Computed values

When wurtzite GaP is calculated with r2SCAN (remark: signs depend on the cell's orientation), the e15 component of the piezoelectric stress tensor is 0.02 C/m², the e31 component of the piezoelectric stress tensor is 0.03 C/m² and the e33 component of the piezoelectric stress tensor is -0.21 C/m².
When NbScMg2O6 (R3) is calculated with r2SCAN (remark: signs depend on the cell's orientation), the e11 component of the piezoelectric stress tensor is -0.10 C/m², the e14 component of the piezoelectric stress tensor is 0.19 C/m², the e15 component of the piezoelectric stress tensor is 1.05 C/m², the e22 component of the piezoelectric stress tensor is 0.47 C/m², the e31 component of the piezoelectric stress tensor is -0.08 C/m² and the e33 component of the piezoelectric stress tensor is 0.45 C/m².
When InCr(BF4)F2 (P1) is calculated with r2SCAN+U and HSE06 (remark: signs depend on the cell's orientation), the e11 component of the piezoelectric stress tensor is -0.18 C/m², the e12 component of the piezoelectric stress tensor is 0.14 C/m², the e13 component of the piezoelectric stress tensor is 0.25 C/m², the e14 component of the piezoelectric stress tensor is 0.00 C/m², the e15 component of the piezoelectric stress tensor is -0.14 C/m² and the e16 component of the piezoelectric stress tensor is 0.02 C/m².
When Al2InP3 (Cc) is calculated with r2SCAN (remark: signs depend on the cell's orientation), the e31 component of the piezoelectric stress tensor is -0.01 C/m², the e32 component of the piezoelectric stress tensor is 0.00 C/m², the e33 component of the piezoelectric stress tensor is 0.02 C/m² and the e35 component of the piezoelectric stress tensor is 0.00 C/m².
We ran PBEsol+U on Ir2Ba5O10 (C222_1) (remark: signs depend on the cell's orientation) and found that its e14 component of the piezoelectric stress tensor is 0.07 C/m², its e25 component of the piezoelectric stress tensor is 0.04 C/m² and its e36 component of the piezoelectric stress tensor is 0.10 C/m².
We ran r2SCAN+U and HSE06 on Cr2MnGeSe6 (R3) (remark: signs depend on the cell's orientation) and found that its e11 component of the piezoelectric stress tensor is -0.20 C/m², its e14 component of the piezoelectric stress tensor is -0.08 C/m², its e15 component of the piezoelectric stress tensor is -0.20 C/m², its e22 component of the piezoelectric stress tensor is -0.13 C/m², its e31 component of the piezoelectric stress tensor is 0.06 C/m² and its e33 component of the piezoelectric stress tensor is 0.04 C/m².
When stannite-type InZn2CuSe4 is calculated with r2SCAN (remark: signs depend on the cell's orientation), the e14 component of the piezoelectric stress tensor is 0.04 C/m² and the e36 component of the piezoelectric stress tensor is 0.09 C/m².
When SrGeTeO6 (P312) is calculated with r2SCAN (remark: signs depend on the cell's orientation), the e14 component of the piezoelectric stress tensor is -0.07 C/m² and the e22 component of the piezoelectric stress tensor is -0.07 C/m².